Calculations on orthorhombic WCoTeO₆ (P2₁2₁2) with r²SCAN+U+rVV10 yield a Néel transition temperature of 18 K, a T_MFA of 46 K, a paramagnetic Curie–Weiss temperature of -50 K, a width of the magnon spectrum of 7.9 meV and a maximum magnon velocity of 3.1 km/s. Calculations on orthorhombic Pd₃NiO₆ (Cmmm) with r²SCAN+U yield a pressure derivative of the band gap of 1.2 meV/GPa, a calculated ∂Eg/∂(ln V) of -0.25 eV, a calculated change in the smallest direct energy gap per unit volumetric strain of -0.18 eV, a relative change in magnetic moment per unit volumetric strain, (dM/M)/(dV/V) of 0.02 and a hydrostatic bulk modulus of 203 GPa. With r²SCAN+rVV10, we obtain for amorphous Bi-W-O (cation ratio Bi:W = 67:33) (remark: a learned potential made the glass; the cells have voids) a harmonic cV at 500 K of 0.290 kJ/(kg K) and a harmonic cV at 600 K of 0.298 kJ/(kg K). Calculations on cubic RhSbSe (P2₁3) with PET-MAD-S 1.6 (machine-learned potential) yield a lowest zone-center optical phonon frequency (negative if imaginary) of 97.76 1/cm, a lattice thermal conductivity at 300 K, averaged over x, y and z of 15.11 W/m-K and an isotopically pure lattice thermal conductivity κ_pure at 300 K, averaged over x, y and z of 15.76 W/m-K. With r²SCAN+rVV10 with dielectric-dependent hybrid r²SCAN band edges, we obtain for the MgSiAs₂ (110)/AgGaS₂ (110) heterojunction, lattice match 2 (remark: this method missed its lab check) a VBO (MgSiAs₂ relative to AgGaS₂) of 0.94 eV and a CBO (MgSiAs₂ relative to AgGaS₂) of 0.26 eV. Calculations on KAgO2 (C2/c) (+1% biaxial strain in the (001) plane) with TASK yield a calculated smallest valence-to-conduction band gap at the same k-point of 1.920 eV. Calculations on monoclinic Ti₃La₂O₉ (P2₁/m) (gap: own, wavelength: 589, thickness: 500) with r2SCAN meta-GGA yield a calculated absorption onset offset E_onset − Eg of 0.25 eV, a calculated Kane energy at the minimum direct band gap of 0.00 eV, a real part of the complex refractive index at 589 nm of 2.38 and a birefringence (λ = 589 nm) of 0.095. With r²SCAN+rVV10, we obtain for tetragonal ZrAsTe (P4/nmm) a G of 37 GPa and an E of 97 GPa. Calculations on La4Rh3 (I-43d) with r2SCAN meta-GGA yield a formation enthalpy of -0.7 eV/atom. Calculations on rock-salt indium monoselenide (Fm3̄m) (+3% [001] uniaxial strain) with HSE06 hybrid DFT yield a lowest zone-center optical phonon frequency (negative if imaginary) of 35.54 1/cm. Calculations on hexagonal Ti₅ZrO₆ (P6̄2m) with AM05 yield an electronic DOS in a window of about ±0.4 eV centered on the Fermi energy of 0.295 states/eV per atom and a mixing enthalpy with respect to P6̄2m TiO and P6̄2m ZrO of 24.72 meV per atom. With r2SCAN meta-GGA, we obtain for monoclinic SnInAu₂ (Pm) a bandwidth of hyperbolic dispersion of 0.00 eV and an average interband ε₂ between 800 and 2500 nm of 58. Calculations on orthorhombic CaAgTl₂Br₅ (Cmc2₁) with r²SCAN + spin-orbit coupling yield a valence-band spin splitting Δv of 10 meV, a valence-band spin-splitting coefficient α of 0.13 eV Å and a spin splitting ΔCB of 30 meV. With r2SCAN meta-GGA, we obtain for tetragonal AlGa₃Au₄Ca₂ (P4̄m2) a real part ε1 of the complex permittivity for 633 nm light of -8.0 and an ε″(633 nm) of 18. Calculations on orthorhombic CuLuBaTe₂Se (Cmcm) with r²SCAN+rVV10 yield an electron m* (∥ a) of 0.26 m₀, a conduction-band effective mass along b of 0.61 m₀ and a c-axis electron effective mass of 0.74 m₀. Calculations on tetragonal Al₂Li₅Ca₂ (P4/mmm) with PET-OMAD-S (machine-learned potential) yield a bulk elastic modulus of 23 GPa. Calculations on monoclinic GaSc₄Se₂S (P2/m) with r2SCAN meta-GGA yield a principal EFG component Vzz at the Ga site of 3.50 ×10²¹ V/m², an electric field gradient asymmetry η at the gallium nucleus of 0.17, a Ga quadrupolar coupling magnitude of 14.5 MHz, a highest Ga NQR frequency of 7.28 MHz, a principal EFG component Vzz at the S site of -0.79 ×10²¹ V/m² and an electric field gradient asymmetry η at the sulfur nucleus of 0.38. Calculations on In substituting for Ga in Zn2Ga (I4/mmm) (1 in 9) with HISS yield an electronic DOS in a window of about ±0.4 eV centered on the Fermi energy of 0.206 states/eV per atom. With r²SCAN+rVV10 with HSE06 band edges, we obtain for Rh incorporated on the Mo sublattice in 2H-molybdenum disulfide a number of unpaired electrons per defect of charge 0 of 1, a number of unpaired electrons per defect of charge -1 of 0.00 and a number of unpaired electrons per defect of charge -2 of 1. Calculations on AcInTe2 (P21/m) with r2SCAN meta-GGA yield an atomic volume of 34 Å³/atom. Calculations on monoclinic DyPm₂Li₃S₆ (C2/m) with r2SCAN meta-GGA yield a conduction-band effective mass along b of 0.45 m₀, an electron m* (∥ a) of 0.45 m₀ and an electron effective mass perpendicular to the ab plane of 0.54 m₀. With r²SCAN with HSE06 band edges, we obtain for Eu on La's site in LaSiBO5 (P31) a luminescence band width at 300 K for capture of an electron by the defect with charge 0 of 0.61 eV. With r²SCAN+U+rVV10, we obtain for monoclinic SnMnSr₂Cl₈ (P2/m) a Néel transition temperature of 1.3 K, a T_MFA of 1.9 K, a paramagnetic Curie–Weiss temperature of -1.6 K and a width of the magnon spectrum of 0.21 meV. Calculations on Mg2RhSi3 (P63/mmc) with r2SCAN meta-GGA yield a reflectivity at 450 nm of 61 %, a reflectivity at 550 nm of 61 %, a reflectivity at 633 nm of 55 % and a reflectivity at 650 nm of 55 %. With r²SCAN + spin-orbit coupling, we obtain for holes in YAgW2O8 (C2/m) a Seebeck coefficient at 900 K and a carrier concentration of 1e+18 cm⁻³ of 776 μV/K, a Seebeck coefficient at 900 K and a carrier concentration of 1e+19 cm⁻³ of 578 μV/K, a Seebeck coefficient at 900 K and a carrier concentration of 1e+20 cm⁻³ of 379 μV/K and a Seebeck coefficient at 900 K and a carrier concentration of 1e+21 cm⁻³ of 179 μV/K. With r2SCAN meta-GGA, we obtain for hexagonal Ti₄C₂SbAs (P6̄m2) a G of 87.2 GPa, an E of 222 GPa, a negative ratio of transverse to axial strain of 0.27, a mass density of 6.08 g/cm³, a hydrostatic bulk modulus of 161 GPa and a Ranganathan–Ostoja-Starzewski anisotropy index of 0.46. Calculations on tetragonal CuIrMg₄ (I422) with rev-vdW-DF2 yield an electronic DOS in a window of about ±0.2 eV centered on the Fermi energy of 0.223 states/eV per atom. Calculations on GdMoO3 (Pnma) with r²SCAN+U yield a G of 72 GPa and an E of 190 GPa. Calculations on the (101̄1) face of trigonal Ga₆Hf₁₀C (P3̄1m) (8.7 Å thick layer) with r²SCAN+SOC yield an electronic DOS in a window of about ±0.2 eV centered on the Fermi energy of 0.835 states/eV per atom. With r²SCAN shifted to the HSE06 gap, we obtain for monoclinic Ag₂Se₂O₇ (P2₁/c) a zero-frequency electronic refractive index of 1.99, an ion-clamped dielectric constant of 3.97, a real part of the complex refractive index at 589 nm of 2.11, an optical birefringence (λ → ∞) of 0.051, a birefringence (λ = 589 nm) of 0.077 and an optical absorption edge at 1 μm⁻¹ (direct transitions only) of 2.65 eV. With HSE06 hybrid DFT, we obtain for clinopyroxene ScNaGe₂O₆ an ion-clamped dielectric constant of 3.10, an optical refractive index of 1.76, a birefringence magnitude of 0.026, a R (below Eg) of 0.076 and an electronic polarizability of 12.2 Å³ per formula unit. With HSE06 hybrid DFT, we obtain for the Cl-Ge pair (Cl_{O}–Ge_{Ga}) in monoclinic gallium oxide an E_bind for Fermi level at the host's own trapped hole's level (energy released on pairing) of -0.83 eV, an E_bind for EF at midgap (energy released on pairing) of -0.83 eV, an E_bind for EF at the CBM (energy released on pairing) of -0.13 eV and an E_bind for neutral pair from neutral constituents (energy released on pairing) of -0.13 eV.